When orthorhombic MgB12C2 is calculated with r²SCAN, the conventional cell volume (60 atoms) is 435.0 Å³.

When TaVCN (space group #186) is calculated with r²SCAN, the conventional cell volume is 80.60 Å³ and the number of formula units Z is 2.

We ran SevenNet-0 (machine-learned potential) on Ca6In2O (space group #225) and found that its conventional cell volume (Z = 4) is 1026 Å³.

We ran PET-OMat-S (machine-learned potential) on Y3InGa2N6 (space group #8) and found that its conventional cell volume is 312.3 Å³ and its number of atoms in the cell is 24.

We ran GGA-PBEsol on bismuth titanate (space group #2) and found that its conventional cell volume (19 atoms) is 244.0 Å³.

We ran vdW-DF2 on K2MgF2Cl2 (space group I4/mmm) and found that its conventional cell volume is 347.9 Å³ and its number of formula units Z is 2.

We ran r²SCAN on La23ThOTe46 (space group #1) and found that its conventional cell volume (71 atoms) is 2320 Å³.

We ran rev-vdW-DF2 on BiSe4S (space group P2/m) and found that its conventional cell volume is 147.8 Å³ and its number of formula units Z is 1.

When WSn3Se3Te5 (space group #156) is calculated with rev-vdW-DF2, the conventional cell volume (Z = 1) is 327.9 Å³.

When ScGaAlN3 (space group #44) is calculated with PET-MAD-S 1.6 (machine-learned potential), the conventional cell volume (Z = 2) is 116.1 Å³ and the volume per atom is 9.677 Å³.

When Zr3CuN (space group #63) is calculated with r²SCAN, the conventional cell volume is 331.3 Å³ and the number of atoms in the cell is 20.

We ran PET-OMat-S (machine-learned potential) on BaMnPF (space group #129) and found that its conventional cell volume (Z = 2) is 183.3 Å³ and its volume per atom is 22.92 Å³.

When BeWN2 (space group #186) is calculated with r²SCAN, the conventional cell volume is 70.88 Å³ and the number of atoms in the cell is 8.

We ran BEEF-vdW on 2H-NbTe2 (space group P63/mmc) and found that its conventional cell volume is 167.1 Å³ and its number of formula units Z is 2.

When ScInGaAl3P6 (space group #143) is calculated with HSE, the conventional cell volume (12 atoms) is 266.9 Å³ and the volume per atom is 22.24 Å³.

We ran r²SCAN on InHfTe (space group #129) and found that its conventional cell volume is 143.0 Å³ and its number of atoms in the cell is 6.

We ran rev-vdW-DF2 on SbAlO3 (space group #99) and found that its conventional cell volume is 57.69 Å³ and its number of formula units Z is 1.

When Cu2HgSnTe3Se (space group #8) is calculated with optPBE-vdW, the conventional cell volume is 485.1 Å³ and the number of atoms in the cell is 16.

We ran OFR2 on TiRhCu2 (space group #139) and found that its conventional cell volume is 102.6 Å³ and its number of atoms in the cell is 8.

We ran r²SCAN on YMgRu (space group P21/c) and found that its conventional cell volume (12 atoms) is 260.0 Å³.

When GdScSb4 (space group #38) is calculated with GGA-PBE, the conventional cell volume (12 atoms) is 315.1 Å³.

When InGaSSe (space group R3m) is calculated with PET-OMAD-S+D3(BJ) (machine-learned potential), the conventional cell volume (hexagonal axes) is 281.2 Å³, the number of atoms in the cell is 12 and the volume per atom is 23.44 Å³.

When Y2PtCd (space group Fm-3m) is calculated with DFT-LDA, the conventional cell volume is 347.1 Å³ and the number of formula units Z is 4.

When K2PmSmSe4 (space group #10) is calculated with r2SCAN+rVV10, the conventional cell volume is 238.6 Å³, the number of atoms in the cell is 8 and the volume per atom is 29.83 Å³.